With r2SCAN, we obtain for the titanium vanadium gallium carbide Ti2V4Ga3C3 (space group C2/c) a convex hull distance ΔE_hull of 0.0 meV per atom, an E_coh per atom of 5.64 eV per atom, an electronic DOS g(E_F) of 0.43 per eV per atom, a Sommerfeld parameter γ from the bare DOS at E_F of 12.2 mJ/(mol K²) and a volumetric mass density of 6.14 g/cc.
With r2SCAN, we obtain for intermetallic Ca5Rh2 (space group C2/c) a convex hull distance ΔE_hull of 0.0 meV per atom, an E_coh per atom of 3.38 eV per atom, an electronic DOS g(E_F) of 0.49 per eV per atom, a Sommerfeld parameter γ from the bare DOS at E_F of 8.05 mJ/(mol K²) and a volumetric mass density of 3.43 g/cc.
With r2SCAN, we obtain for intermetallic Hf2Ni2Sn (space group Cmmm) a convex hull distance ΔE_hull of 75 meV per atom, an E_coh per atom of 5.59 eV per atom, an electronic DOS g(E_F) of 0.49 per eV per atom, a Sommerfeld parameter γ from the bare DOS at E_F of 5.80 mJ/(mol K²), a volumetric mass density of 11.46 g/cc and a formation energy per atom including spin-orbit coupling of -0.536 eV per atom.
With r2SCAN, we obtain for intermetallic Ti3VMo (space group C2/m) a convex hull distance ΔE_hull of 56 meV per atom, an E_coh per atom of 4.87 eV per atom, an electronic DOS g(E_F) of 1.11 per eV per atom, a Sommerfeld parameter γ from the bare DOS at E_F of 13.05 mJ/(mol K²) and a volumetric mass density of 5.99 g/cc.
Calculations on intermetallic Rh2TiIn (space group P4/mmm) with r2SCAN yield a convex hull distance ΔE_hull of 39 meV per atom, an E_coh per atom of 5.23 eV per atom, an electronic DOS g(E_F) of 0.58 per eV per atom, a Sommerfeld parameter γ from the bare DOS at E_F of 5.44 mJ/(mol K²) and a volumetric mass density of 9.74 g/cc.
Calculations on Ag2CdGeTe2Se2 (space group Fmm2) with r2SCAN+rVV10 yield a convex hull distance ΔE_hull of 44 meV per atom, an E_coh per atom of 3.00 eV per atom, an electronic DOS g(E_F) of 0.004 per eV per atom, a Sommerfeld parameter γ from the bare DOS at E_F of 0.08 mJ/(mol K²), a volumetric mass density of 5.88 g/cc and a formation energy per atom including spin-orbit coupling of -0.234 eV per atom.
With r2SCAN+rVV10, we obtain for the thallium tin selenide Tl2Sn3Se6 (space group C2/m) a convex hull distance ΔE_hull of 43 meV per atom, an E_coh per atom of 3.27 eV per atom, an electronic DOS g(E_F) of 0.53 per eV per atom, a Sommerfeld parameter γ from the bare DOS at E_F of 13.9 mJ/(mol K²), a volumetric mass density of 6.58 g/cc and a formation energy per atom including spin-orbit coupling of -0.402 eV per atom.
Calculations on the yttrium nickel palladium arsenide Y2Ni3PdAs4 (space group P-4m2) with r2SCAN yield a convex hull distance ΔE_hull of 58 meV per atom, an E_coh per atom of 4.63 eV per atom, an electronic DOS g(E_F) of 0.36 per eV per atom, a Sommerfeld parameter γ from the bare DOS at E_F of 8.5 mJ/(mol K²) and a volumetric mass density of 7.62 g/cc.
With r2SCAN, we obtain for intermetallic Sc2CrGa3 (space group P6_3/mmc) a convex hull distance ΔE_hull of 21 meV per atom, an E_coh per atom of 3.87 eV per atom, an electronic DOS g(E_F) of 0.24 per eV per atom, a Sommerfeld parameter γ from the bare DOS at E_F of 3.42 mJ/(mol K²) and a volumetric mass density of 5.65 g/cc.
Calculations on intermetallic CoNiZnAl (space group P4mm) with r2SCAN yield a convex hull distance ΔE_hull of 35 meV per atom, an E_coh per atom of 3.97 eV per atom, an electronic DOS g(E_F) of 0.30 per eV per atom, a Sommerfeld parameter γ from the bare DOS at E_F of 2.84 mJ/(mol K²) and a volumetric mass density of 7.51 g/cc.
With r2SCAN, we obtain for the scandium niobium carbide ScNbC2 (space group P6_3/mmc) a convex hull distance ΔE_hull of 118 meV per atom, an E_coh per atom of 7.05 eV per atom, an electronic DOS g(E_F) of 0.16 per eV per atom, a Sommerfeld parameter γ from the bare DOS at E_F of 1.52 mJ/(mol K²) and a volumetric mass density of 5.71 g/cc.
Calculations on intermetallic La2RuAu (space group P2/m) with r2SCAN yield a convex hull distance ΔE_hull of 62 meV per atom, an E_coh per atom of 4.91 eV per atom, an electronic DOS g(E_F) of 0.52 per eV per atom, a Sommerfeld parameter γ from the bare DOS at E_F of 4.92 mJ/(mol K²), a volumetric mass density of 9.60 g/cc and a formation energy per atom including spin-orbit coupling of -0.514 eV per atom.